* GaSnBiTe in R3m: r2SCAN+rVV10 interband ε2 (3 eV) 18, interband ε2 (5 eV) 8.3
* C2IrZr4 in Cmcm: r2SCAN interband ε2 (0.5 eV) 71, interband ε2 (0.75 eV) 59, interband ε2 (1 eV) 37, interband ε2 (1.25 eV) 26, interband ε2 (1.5 eV) 23, interband ε2 (2 eV) 15
* BiSn in Fmmm: r2SCAN+rVV10 interband ε2 (0.5 eV) 154, interband ε2 (0.75 eV) 85, interband ε2 (1 eV) 50, interband ε2 (1.25 eV) 34, interband ε2 (1.5 eV) 22, interband ε2 (2 eV) 16
* P4Pd4Ti5 in I4/m: r2SCAN interband ε2 (3 eV) 14, interband ε2 (5 eV) 8.3
* GeIr4La2Sn3 in P-4m2: r2SCAN interband ε2 (3 eV) 12, interband ε2 (5 eV) 8.8
* Ge4Ir4Sr3 in I-43m: r2SCAN interband ε2 (3 eV) 9.8, interband ε2 (5 eV) 7.2
* Ba3Cl2Ge in Immm: r2SCAN+rVV10 interband ε2 (3 eV) 4.9, interband ε2 (5 eV) 4.1
* Ge4Ni4Pr3 in Immm: r2SCAN interband ε2 (3 eV) 9.6, interband ε2 (5 eV) 9.1
* GaIrMg2Sr in P4/mmm: r2SCAN interband ε2 (3 eV) 16, interband ε2 (5 eV) 5.6
* V2CoNiIr2Al2 in P-4m2: r2SCAN interband ε2 (0.5 eV) 27, interband ε2 (0.75 eV) 30, interband ε2 (1 eV) 34, interband ε2 (1.25 eV) 26, interband ε2 (1.5 eV) 15, interband ε2 (2 eV) 17
* AlFe3Ti2 in P63/mmc: r2SCAN interband ε2 (0.5 eV) 65, interband ε2 (0.75 eV) 48, interband ε2 (1 eV) 41, interband ε2 (1.25 eV) 39, interband ε2 (1.5 eV) 33, interband ε2 (2 eV) 24
* Al2PtZr in Cmcm: r2SCAN interband ε2 (3 eV) 12, interband ε2 (5 eV) 11
* BaCu7Zn5 in Imm2: r2SCAN interband ε2 (3 eV) 8.3, interband ε2 (5 eV) 5.1
* AuRhSe3Sn in Cmcm: r2SCAN interband ε2 (0.5 eV) 20, interband ε2 (0.75 eV) 22, interband ε2 (1 eV) 16, interband ε2 (1.25 eV) 16, interband ε2 (1.5 eV) 17, interband ε2 (2 eV) 17
* LaSc2NiIr2Sn3 in Amm2: r2SCAN interband ε2 (0.5 eV) 51, interband ε2 (0.75 eV) 24, interband ε2 (1 eV) 25, interband ε2 (1.25 eV) 27, interband ε2 (1.5 eV) 28, interband ε2 (2 eV) 20
* Au3Pd4Y in Pmma: r2SCAN interband ε2 (3 eV) 13, interband ε2 (5 eV) 5.9